Calculated properties

At the DFT-HSE06 level, a neutral Al antisite on the Ir site (Al_Ir) in La-Ir-Al compound LaIr2Al3 (Cmcm) (24-atom supercell, referenced to the pure elements) (remark: doubtful: it includes the strain energy of another functional's geometry) shows a ΔEf of 1.63 eV.
At the r²SCAN+rVV10 level, a-HfO2–BaO (78 mol% HfO2, 22 mol% BaO) (remark: a learned potential made the glass) shows a phonon heat capacity Cv(500 K) in the harmonic approximation of 0.317 J/g·K and a phonon heat capacity Cv(600 K) in the harmonic approximation of 0.326 J/g·K.
At the DFT-HSE06 level, barium bismuth oxide (Ba3Bi4O) (P21/c) shows a calculated electronic band gap of 0.17 eV.
According to DFT-r2SCAN, barium yttrium iridium oxide (Ba3YIrO6) (R-3c) (at 300 kelvin) has a third-order anharmonic force in classically sampled thermal configurations as a percent of the harmonic force of 16, a 100 × τ_4ph⁻¹/τ_total⁻¹ for heat-carrying modes of 4 and a wave-like tunneling share of κL in percent of 5.
According to DFT-r2SCAN, the (001) facet of La-Ir-Pt-Au compound La4IrPtAu2 (P2/m) (terminated by a half layer of Au, with 2 La beneath) has a shift of the outer Au atoms toward the vacuum, relative to the slab midplane of -0.02 Å.
At the r²SCAN+U level, CaMnRuO6 (P312) shows a crystallographic density Dx of 4.45 g/cm3.
According to DFT-r2SCAN, Mo3Al4Ge2 (C2) (remark: metallic, and in good metals electrons carry most of the heat) has a bulk-to-shear modulus ratio of 1.66, a longitudinal elastic wave velocity (vl) of 6.77 km s⁻¹, a transverse sound velocity of 3.91 km s⁻¹, a mean sound speed of 4.34 km s⁻¹, a ΘD of 524 K and an amorphous limit of the lattice thermal conductivity of 1.3 W m⁻¹ K⁻¹.
At the HSE06 + SOC level, free holes in Ag2HfTeO6 (R3) shows a maximum PF/τ at room temperature of 25 ×10¹⁰ W/(m K² s), a maximum PF/τ at 600 K of 29 ×10¹⁰ W/(m K² s) and a maximum PF/τ at 900 K of 28 ×10¹⁰ W/(m K² s).
According to DFT-r2SCAN, YRu2IrC (P4/mmm) has an interband imaginary permittivity ε″ at 0.5 eV of 20, an interband imaginary permittivity ε″ at 0.75 eV of 29, an interband imaginary permittivity ε″ at 1 eV of 19, an interband imaginary permittivity ε″ at 1.25 eV of 13, an interband imaginary permittivity ε″ at 1.5 eV of 15 and an interband imaginary permittivity ε″ at 2 eV of 19.
At the DFT-r2SCAN level, the Sr-Pt-Au compound Sr4PtAu (P4/mmm) shows a bare Drude plasma energy of 3.06 eV, a lowest plasmon excitation energy of 9.74 eV, a quasi-static Q_LSPR (−ε1/ε2) at 633 nm of 0.88, a solar absorptance αs (opaque) of 40 %, a luminous transmittance of a 10 nm thick film of 48 % and a hyperbolic bandwidth of 0.00 eV.
At the DFT-r2SCAN level, the La-Rh-In compound La2RhIn3 (Pmm2) shows a real part of the relative permittivity at 633 nm of 0.17 and an absorptive part ε2 of the complex permittivity for 633 nm light of 15.
According to r²SCAN+U shifted to the HSE06 gap, barium chromium niobium oxide (Ba2CrNbO6) (P63/mmc) has a refractive index extrapolated to infinite wavelength of 2.20, a clamped-ion dielectric permittivity ε(∞) of 4.83, a RI at 589 nm of 2.28, a static electronic birefringence of 0.029, a birefringence at a wavelength of 589 nm of 0.042 and an Abbe number (νd) of 19.
At the r²SCAN+rVV10 level, the Y-Rh-Bi compound YRhBi2 (I4/mmm) shows a density of states at the Fermi energy including spin-orbit interaction of 0.57 per eV per atom.
According to DFT-r2SCAN, the Sr-Ag-Zn compound SrAg5Zn2 (Immm) has a volume-normalised absorption cross-section of a small spherical particle in water over 400–700 nm of 28 μm²/μm³ and a volume-normalised absorption cross-section of a small spherical particle in water over 700–1350 nm of 2.4 μm²/μm³.
According to DFT-r2SCAN, K3La(PO4)2 (P21/m) has an incompressibility of 56 GPa.
According to r²SCAN+rVV10 with HSE06 band edges, Cu at an interstitial site (Cu_i) in rhombohedral BiI3 (R-3) (at the chemical potential limit most favorable to the defect) (remark: further charges may be stable) has a formation energy (charge +2, Fermi level at VBM) of -1.46 eV, a formation energy (charge +1, Fermi level at VBM) of -0.78 eV, a formation energy (charge 0, Fermi level at VBM) of 1.69 eV and a formation energy (charge -1, Fermi level at VBM) of 3.68 eV.
According to r²SCAN+rVV10, RaUBr6 (Cc) has a net magnetization of 0.25 μB per atom.
According to r²SCAN+rVV10 shifted to the HSE06 gap, BaPtBr4 (I-4m2) has a RI at 589 nm (polarization ⊥ c) of 2.04 and a refractive index at 589 nm for light polarized along c of 1.77.
According to PBE0, NaIrTe2 (P63/mmc) (+1.5% biaxial strain in the (0001) plane, other dimensions held) has a calculated direct gap Eg,dir of 1.814 eV, an energy relative to the unstrained structure of 5.789 meV/atom and an average in-plane stress (σxx + σyy)/2 (tensile > 0) of 2.320 GPa.
According to r²SCAN+rVV10, TaP4S5Cl5 (P-1) has a dE_g/dP of -115 meV/GPa, a calculated ∂Eg/∂(ln V) of 1.46 eV, a calculated change in the smallest direct energy gap per unit volumetric strain of 1.47 eV and a bulk modulus under hydrostatic loading of 12.8 GPa.
At the r²SCAN+U level, NiSeO4 (Cmcm) shows a shear modulus of elasticity of 49.4 GPa, an elastic modulus (E) of 124 GPa, a Poisson's ratio (μ) of 0.25, a crystallographic density Dx of 4.77 g/cm3, a bulk modulus under hydrostatic loading of 77.8 GPa and a universal anisotropic index of 0.53. In the lab, it shows a density of 4.808 g/cm³ (NiSO4 type, 298 K, X-ray density, X-ray powder diffraction).
According to DFT-r2SCAN, the Mn-Au compound Mn2Au (I4/mmm) has a shear modulus of elasticity of 55.1 GPa, an elastic modulus (E) of 142 GPa, a Poisson's ratio (μ) of 0.29, a crystallographic density Dx of 10.9 g/cm3, a bulk modulus under hydrostatic loading of 112 GPa and a universal anisotropic index of 4.1.
At the DFT-r2SCAN level, HfZrTi (P-6m2) shows a V/N of 20.9 Å³/atom.
According to DFT-r2SCAN, manganese antimonide (MnSb) (Pmma) has a log-log slope of magnetic moment versus volume of 0.56 and a bulk modulus under hydrostatic loading of 43.6 GPa.
According to DFT-r2SCAN, the Rh-Ir-Zn compound Rh14IrZn (Amm2) has a rhodium 4d occupation number per atom of 8.2, a centre of gravity of the occupied Rh 4d states with respect to the Fermi energy of -3.08 eV, an iridium 5d occupation number per atom of 7.9, a centre of gravity of the occupied Ir 5d states with respect to the Fermi energy of -3.46 eV, a zinc 3d occupation number per atom of 10 and a centre of gravity of the occupied Zn 3d states with respect to the Fermi energy of -7.13 eV.
According to DFT-r2SCAN, the Zr 3d core level of zirconium aluminum nitride (Zr3AlN) (Cmcm) (reference: zirconium, in space group 194) has an electron binding energy with the Fermi level taken as zero of 178.82 eV, a chemical shift of the core level of 0.02 eV, an initial-state contribution to the binding energy shift of -0.13 eV and a screening contribution to ΔEB of 0.15 eV.
According to DFT-r2SCAN, In2SeBr2Cl2 (Fmmm) has a formation enthalpy of -0.61 eV/atom.
According to DFT-r2SCAN, SrRh3BAs (Cmcm) has a formation enthalpy of -0.60 eV/atom.
According to DFT-r2SCAN, NaBaYWO6 (F-43m) has a mean Bader basin volume V_Bader of Na of 10.0 Å³, a mean Bader basin volume V_Bader of Ba of 22.5 Å³, a mean Bader basin volume V_Bader of Y of 11.9 Å³, a mean Bader basin volume V_Bader of W of 8.5 Å³ and a mean Bader basin volume V_Bader of O of 15.0 Å³.
According to r²SCAN+rVV10, BaB2Se4 (Cccm) has an energy separation ΔE to the next valence band of 0.00 eV.
At the r²SCAN+rVV10 level, C12H26N8O10Pt (P-1) shows a calculated smallest direct gap of 3.43 eV and a bandgap calculated with spin–orbit coupling (SOC) of 3.10 eV.
According to r²SCAN+rVV10, C15H9BrClN2O3Re (P-1) has a Re–Br nearest-neighbor distance of 2.64 Å.